DFT results

Task: estimate the r2SCAN result for BaB4O6F2 in Cc.
Answer: bulk modulus B 37 GPa

When CuCaO2 (P4/mmm) is measured, the ordered moment is 0.51 μB (for Cu).
Task: estimate the r2SCAN result for CuCaO₂ in No. 65.
Answer: maximum integrated spin magnetization within an atomic sphere 0.52 Bohr magnetons

Task: estimate the r²SCAN+rVV10 result for MoW₂Te₄Se₂ in No. 156 (remark: has imaginary modes).
Answer: most imaginary phonon frequency -8 cm-1 and ω_max 296 cm-1

Task: estimate the r²SCAN+U+rVV10 result for NiK₂Br₂Cl₄ in No. 139.
Answer: Vzz(Cl) 25.7 ×10²¹ V/m², (Vxx − Vyy)/Vzz at the Cl site 0.00, Cl quadrupolar coupling magnitude 50.7 MHz and highest Cl NQR frequency 25.4 MHz